Crystal & Symmetry & System & Theory & Result & expt. \\
\hline
niobium tetraiodide (NbI$_{4}$) & Cmc2$_{1}$, no. 36 & - & r²SCAN+rVV10 & theoretical density 5.47 g/cm3; energy relative to the most stable decomposition products 6 meV/atom; cohesive energy of the solid 3.09 eV per atom & density 5.6 g/cm³ \\
FeVGe & F$\bar{4}$3m, no. 216 & - & DFT (r2SCAN) & theoretical density 6.76 g/cm3; cohesive energy of the solid 4.52 eV per atom; DOS at E$_{F}$ 0.43 per eV per atom & - \\
bismuth chloride (BiCl$_{3}$) & Pnma, no. 62 & - & r²SCAN+rVV10 & theoretical density 5.04 g/cm3; cohesive energy of the solid 2.84 eV per atom & BiCl3 (Pna21): density 4.75 g/cm³ (printed as specific gravity), cohesive energy 951.2 kJ/mol (298.15 K, enthalpy of atomisation at 298 K) \\
RuNaO$_{3}$ & Pnma, no. 62 & - & r²SCAN+rVV10 & theoretical density 5.43 g/cm3; energy relative to the most stable decomposition products 14 meV/atom; cohesive energy of the solid 4.69 eV per atom & - \\
NiF4 & Cmce & no spin & DFT (r2SCAN) & theoretical density 4.06 g/cm3; cohesive energy of the solid 3.15 eV per atom; DOS at E$_{F}$ 0.584 per eV per atom & - \\
VTiSc$_{2}$C$_{4}$ & Pmmn, no. 59 & spin-unpolarized & DFT (r2SCAN) & theoretical density 4.49 g/cm3; cohesive energy of the solid 6.68 eV per atom; DOS at E$_{F}$ 0.234 per eV per atom & - \\
Mn2FeOF5 & Pmn21 & - & r²SCAN+U & theoretical density 4.14 g/cm3; energy relative to the most stable decomposition products 7 meV/atom & - \\
CLYB (Cs$_{2}$LiYBr$_{6}$) & Fm$\bar{3}$m, no. 225 & - & r²SCAN+rVV10 & theoretical density 4.24 g/cm3; energy relative to the most stable decomposition products -16 meV/atom; cohesive energy of the solid 3.74 eV per atom & Cs2LiYBr6 (elpasolite, Fm-3m): density 4.15 g/cm³ (single crystal, Ce-doped) \\
CrAu3 & Pm-3m & - & DFT (PBE) & theoretical density 15.30 g/cm3; energy relative to the most stable decomposition products 61 meV/atom; cohesive energy of the solid 3.25 eV per atom; DOS at E$_{F}$ 0.42 per eV per atom & - \\
RaK$_{2}$ & P6$_{3}$/mmc, no. 194 & - & DFT (r2SCAN) & theoretical density 2.24 g/cm3; energy relative to the most stable decomposition products 72 meV/atom; cohesive energy of the solid 0.98 eV per atom; DOS at E$_{F}$ 0.85 per eV per atom & - \\
Fe$_{2}$K$_{2}$Rb$_{4}$O$_{5}$ & C2/m, no. 12 & - & DFT (r2SCAN) & theoretical density 3.67 g/cm3; cohesive energy of the solid 3.61 eV per atom & - \\
GaCoMn & P$\bar{3}$m1, no. 164 & - & DFT (r2SCAN) & theoretical density 7.99 g/cm3; cohesive energy of the solid 3.83 eV per atom; DOS at E$_{F}$ 0.51 per eV per atom & - \\